DFT results

Within r²SCAN, orthorhombic KNa2CuO2 [Pnnm] is found to have a total magnetic moment per atom of 0.00 μB per atom.
Experiment gives MoC (hexagonal) a resistivity of 50 μΩ cm. Experiment gives MoC (phase not stated) an electron–phonon coupling constant of 0.67. WC-type MoC was studied in GGA-PBEsol, where its phonon contribution to the basal-plane electrical resistivity at 300 K equals 7.244 μΩ·cm, its phonon-limited resistivity along the c axis at 300 K equals 8.644 μΩ·cm, its e-ph coupling constant equals 0.173 and its 300 K electron mean free path equals 23.31 nm.
Li2Co2(SO4)3 [C2] (element: Li) was studied in r2SCAN+U, where its calculated Eg of the Li-free host equals 1.44 eV.
Within r²SCAN, orthorhombic Li4Ge5O12 [I2_12_12_1] is found to have a D_calc of 4.78 g/cc and an E_coh per atom of 4.83 eV atom⁻¹.